Crystal, Space group, Theory, μ₀M_spin [T]
BaFeF6, I4/mmm, r²SCAN+SOC, 0.27